Simulation summary

formula  symmetry  functional  result
Y2O2S  P63/mmc  DFT (r2SCAN)  unit cell volume (Z = 2) 165.2 Å³
Th2CBr  R-3m  r²SCAN+rVV10  conventional cell volume (hexagonal axes, 12 atoms) 275.6 Å³
Cs2KMoCl6  Fm-3m  DFT (r2SCAN)  volume of the conventional unit cell 1272 Å³; number of formula units Z 4
CaAlGa3  I-4m2  r²SCAN+SOC  conventional cell volume 198.0 Å³; number of formula units Z 2
MgZnNBr  Pnma  DFT (r2SCAN)  cell volume 302.1 Å³; number of atoms in the cell 16
Cu2AlGaTe4  I-4  DFT (r2SCAN)  conventional cell volume 437.9 Å³; number of atoms in the cell 16
Ba2LaAsO6  Fm-3m  SOGGA  unit cell volume (Z = 4) 582.6 Å³
ScNi2In  Fm-3m  DFT (r2SCAN)  cell volume V (16 atoms) 240.8 Å³; volume per atom 15.05 Å³
Mg4ScAg5  P4/mmm  PET-OMat-S (machine-learned potential)  cell volume V (Z = 1) 189.4 Å³; volume per atom 18.94 Å³
Li5Fe7O12  C2  PBE+U  cell volume 450.2 Å³; number of atoms in the cell 48; volume per atom 9.380 Å³
MoRuCoAl  Pmmm  HSEsol  volume of the unit cell (4 atoms) 52.94 Å³; volume per atom 13.23 Å³
Hf3TiO8  P-43m  SevenNet-l3i5 (machine-learned potential)  conventional cell volume 130.5 Å³; number of atoms in the cell 12